Simulation summary

According to DFT-PBEsol, the calcium strontium niobium oxide CaSrNb2O6 (#123) has a conventional cell volume of 127.9 Å³, a number of formula units Z of 1 and a volume per atom of 12.79 Å³.
According to DFT (LDA), Mo3Ni3Ge2Si (#174) has a conventional cell volume (Z = 1) of 115.0 Å³.
According to HISS, Y2Mn2CoNiGe4 (#21) (remark: doubtful) has a conventional cell volume (20 atoms) of 351.2 Å³ and a volume per atom of 17.56 Å³.
At the SevenNet-0 (machine-learned potential) level, niobium(V) oxide (#139) shows a conventional cell volume (Z = 2) of 275.6 Å³.
At the SCAN level, the barium tin nitride BaSnN3 (#221) shows a conventional cell volume of 76.91 Å³ and a number of formula units Z of 1.
According to PET-MAD-S 1.6 (machine-learned potential), the niobium palladium telluride Nb2PdTe4 (#12) has a conventional cell volume (Z = 2) of 339.0 Å³ and a volume per atom of 24.21 Å³.
At the DFT-r2SCAN level, Mn13Si2 (P-1) shows a conventional cell volume (Z = 1) of 196.8 Å³.
At the MACE-MPA-0 (machine-learned potential) level, gadolinium scandate (#156) shows a conventional cell volume of 64.87 Å³ and a number of formula units Z of 1.
According to DFT-PBEsol, the W-Ga-Al compound W6GaAl (#200) has a conventional cell volume of 121.6 Å³, a number of formula units Z of 1 and a volume per atom of 15.20 Å³.
At the r2SCAN+rVV10 level, TeBiI (P3m1) shows a conventional cell volume (Z = 1) of 115.8 Å³ and a volume per atom of 38.61 Å³.
At the DFT-PBEsol level, Cr2MoVN4 (P-6m2) shows a conventional cell volume of 68.13 Å³ and a number of atoms in the cell of 8.
According to DFT-r2SCAN, the potassium scandium selenide KScSe2 (#164) has a conventional cell volume of 105.8 Å³, a number of formula units Z of 1 and a volume per atom of 26.46 Å³.
According to DFT-PBEsol, the Sc-Mn-Co compound Sc2MnCo3 (#164) has a conventional cell volume of 79.82 Å³ and a number of formula units Z of 1.
At the rVV10 level, MoVP2 (Imm2) shows a conventional cell volume (Z = 2) of 114.1 Å³ and a volume per atom of 14.26 Å³.
According to DFT-PBEsol, Cs2Zn7CdP2As4 (#42) has a conventional cell volume of 1434 Å³, a number of atoms in the cell of 64 and a volume per atom of 22.40 Å³.
According to PET-OMat-S (machine-learned potential), the gold tantalum telluride Au3TaTe4 (#215) has a conventional cell volume of 259.3 Å³, a number of formula units Z of 1 and a volume per atom of 32.41 Å³.